Computed values

MnTa7Ti4 (P4/mmm, no. 123) was studied in r²SCAN, where its energy of formation equals 0.06 eV/atom.

Within r²SCAN, Ga3TaZr4 (I4/mcm, no. 140) is found to have a shear modulus of 61.3 GPa, a Young's modulus of 158 GPa, a Poisson ratio of 0.29, a density of 8.12 g/cm³, a hydrostatic bulk modulus of 126 GPa and a universal anisotropy index of 0.48.

Within r²SCAN, BaIn2O14P4 (C2/c, no. 15) (for T = 600 K) is found to have a frequency below which heat is carried (50%) of 56 cm-1 and a frequency below which heat is carried (90%) of 291 cm-1.

Electrons in La2MgPtO6 (R-3) was studied in r2SCAN with spin–orbit coupling, where its Seebeck coefficient at 900 K (doping 1e+18 per cm³) equals -788 μV/K, its Seebeck coefficient at 900 K (doping 1e+19 per cm³) equals -590 μV/K, its Seebeck coefficient at 900 K (doping 1e+20 per cm³) equals -392 μV/K and its Seebeck coefficient at 900 K (doping 1e+21 per cm³) equals -196 μV/K.

AuPt (R-3m, no. 166) was studied in r²SCAN, where its nearest neighbours (Au–Au) equals 2.82 Å and its nearest neighbours (Pt–Pt) equals 2.82 Å.

BaCsS4V (Pnma, no. 62) was studied in r2SCAN+rVV10, where its electron mass (along b) equals 2.1 m_e, its electron mass (along a) equals 5.7 m_e and its electron mass (along c) equals 6.0 m_e.

The (1 0 1) facet of YLF (yttrium lithium fluoride) was studied in r²SCAN, where its surface energy equals 0.69 J/m2.

Within r2SCAN0, ordered FrAu3Se1.5S0.5 (Cm, no. 8) is found to have a calculated band gap of 3.34 eV.

Zr3In on diamond(001) was studied in r2SCAN with HSE06 band edges (remark: this method failed its lab check), where its electron barrier equals 3.94 eV and its hole barrier equals 1.36 eV.

melt-quenched amorphous Se0.91Sb0.09 was studied in r2SCAN+rVV10 (remark: a learned potential made the glass; this method failed its lab check; its conductivities tend to be low), where its Allen-Feldman thermal conductivity (100 K) equals 0.125 W/(m K), its Allen-Feldman thermal conductivity (150 K) equals 0.130 W/(m K), its Allen-Feldman thermal conductivity (200 K) equals 0.132 W/(m K), its Allen-Feldman thermal conductivity (250 K) equals 0.133 W/(m K), its Allen-Feldman thermal conductivity (400 K) equals 0.134 W/(m K) and its Allen-Feldman thermal conductivity (500 K) equals 0.135 W/(m K).

Within r2SCAN+rVV10, Ba9N2Sb3 (P-3m1, no. 164) is found to have an electrons outside the atoms per formula unit of 0.26.

Within r2SCAN+rVV10, C16H18CdN12O2S2 (P-1) is found to have a mean Bader charge (Cd) of 1.39 e, a mean Bader charge (C) of 0.59 e, a mean Bader charge (O) of -1.21 e, a mean Bader charge (N) of -1.17 e, a mean Bader charge (H) of 0.30 e and a mean Bader charge (S) of 0.13 e.

Within r2SCAN+rVV10, melt-quenched amorphous Zr0.59Y0.31Ta0.1O1.9 (remark: a learned potential made the glass) is found to have a harmonic heat capacity (100 K) of 0.170 J/(g K), a harmonic heat capacity (150 K) of 0.265 J/(g K), a harmonic heat capacity (200 K) of 0.338 J/(g K), a harmonic heat capacity (250 K) of 0.390 J/(g K), a harmonic heat capacity (300 K) of 0.428 J/(g K) and a harmonic heat capacity (400 K) of 0.475 J/(g K).

Within r²SCAN, Ga2O5Ti (P2_1, no. 4) is found to have an elastic constant (C44) of 106 GPa, an elastic constant (C55) of 63.1 GPa, an elastic constant (C66) of 75.7 GPa, an elastic constant (C15) of 7.2 GPa, an elastic constant (C25) of -19.0 GPa and an elastic constant (C35) of -3.2 GPa.

Na2Ti(BO3)2 (C2/m) was studied in r²SCAN, where its hole mass (along b) equals 1.5 m_e, its hole mass (at 6° from a) equals 2.1 m_e and its hole mass (at 6° from the normal to the ab plane) equals 17 m_e.

Within r²SCAN, FeLa6 (Pnma, no. 62) is found to have a magnetisation of 0.089 T and a spin polarisation at Fermi level of -3 %.

Within r²SCAN, O17Si8 (Cmm2, no. 35) is found to have an energy of formation of -2.86 eV/atom.

Within r²SCAN, BiScZr2 (Cmcm, no. 63) is found to have a resistivity times mean free path along worst axis of 30.6 ×10⁻¹⁶ Ω m².

C2Cs2Pd (P-3m1, no. 164) was studied in r2SCAN shifted to the HSE06 gap, where its refractive index at long wavelengths equals 2.19, its electronic permittivity equals 4.79, its refractive index at 589 nm equals 2.51, its birefringence at long wavelengths equals 0.551, its birefringence at 589 nm equals 1.013 and its onset of direct absorption at 1 per μm equals 2.60 eV.

Within r2SCAN with HSE06 band edges, tantalum on the aluminum site in alumotantite (aluminium tantalate) (remark: further charges may be stable) is found to have a unpaired electrons (charge +2) of 0.00, a unpaired electrons (charge +1) of 1, a unpaired electrons (charge 0) of 0.00 and a unpaired electrons (charge -2) of 0.00.

Within HSE12+SOC, Al3Ir2Pd (P4/mmm, no. 123) (lattice fixed to that of Ir2PdGa3) is found to have a calculated band gap of 0.00 eV.

Au3Cu4Pd (Pmma, no. 51) was studied in r²SCAN, where its mean interband ε2 from 800 to 2500 nm equals 23.

Ba2IrKO4 (I4/mmm, no. 139) was studied in r²SCAN, where its energy above hull equals 18 meV/atom, its cohesive energy equals 4.96 eV/atom, its density equals 6.64 g/cm³ and its formation energy with spin-orbit coupling equals -2.043 eV/atom.

melt-quenched amorphous Hf0.81Y0.12Ti0.07O1.94 was studied in r2SCAN with HSE06's shift (remark: a learned potential made the glass), where its calculated Tauc gap equals 4.582 eV and its refractive index at 633 nm equals 2.096.